Q: What does HSE06+D3 give for hexagonal FeGe (space group P6/mmm)?
A: The magnetic moment is 2.6 μB per formula unit.

Q: What does r2SCAN+rVV10 give for Lu$_{2}$PtO$_{2}$ (space group P-3m1)?
A: The total spin moment is 0.00 μB/formula unit.